Computed values

Calculations on LaCoB3O7 [Cmme] (T = 300 K) with r²SCAN+U yield a median free path (heat carriers) of 34 nm, a median speed (heat carriers) of 3.8 km/s and a median lifetime (heat carriers) of 9.6 ps. With r²SCAN, we obtain for Sc2C [P-3m1] (T = 300 K) a median free path (heat carriers) of 62 nm, a median speed (heat carriers) of 4.3 km/s and a median lifetime (heat carriers) of 13 ps. With r²SCAN+rVV10, we obtain for MgGaAlTe2Se2 [C2] (T = 600 K) a median free path (heat carriers) of 41 nm, a median speed (heat carriers) of 2.0 km/s and a median lifetime (heat carriers) of 18 ps. With r²SCAN, we obtain for L12 TiPd3 (T = 600 K) a median free path (heat carriers) of 4.5 nm, a median speed (heat carriers) of 2.3 km/s and a median lifetime (heat carriers) of 2.0 ps. Calculations on Ba3Sc2H2O5 [I4/mmm] (T = 300 K) with r²SCAN yield a median free path (heat carriers) of 78 nm, a median speed (heat carriers) of 2.6 km/s and a median lifetime (heat carriers) of 27 ps. Calculations on ZnGeTeO6 [P312] (T = 300 K) with r²SCAN yield a median free path (heat carriers) of 27 nm, a median speed (heat carriers) of 3.4 km/s and a median lifetime (heat carriers) of 7.7 ps. Calculations on scheelite LiYF4 (T = 600 K) with r²SCAN yield a median free path (heat carriers) of 13 nm, a median speed (heat carriers) of 2.8 km/s and a median lifetime (heat carriers) of 3.8 ps. With r²SCAN, we obtain for Ba2RhNbO6 [P63/mmc] (T = 600 K) a median free path (heat carriers) of 16 nm, a median speed (heat carriers) of 2.8 km/s and a median lifetime (heat carriers) of 5.8 ps. Calculations on inverse trirutile Cr2TeO6 (T = 600 K) with r²SCAN+U yield a median free path (heat carriers) of 49 nm, a median speed (heat carriers) of 4.2 km/s and a median lifetime (heat carriers) of 9.9 ps. Calculations on NaSmSe2 [R-3m] (T = 300 K) with r²SCAN+rVV10 yield a median free path (heat carriers) of 19 nm, a median speed (heat carriers) of 1.8 km/s and a median lifetime (heat carriers) of 11 ps. Calculations on SrSnS3 [Pnma] (T = 300 K) with r²SCAN yield a median free path (heat carriers) of 20 nm, a median speed (heat carriers) of 2.3 km/s and a median lifetime (heat carriers) of 8.5 ps. Calculations on Ba2IrNbO6 [Fm-3m] (T = 600 K) with r²SCAN yield a median free path (heat carriers) of 16 nm, a median speed (heat carriers) of 3.0 km/s and a median lifetime (heat carriers) of 5.5 ps.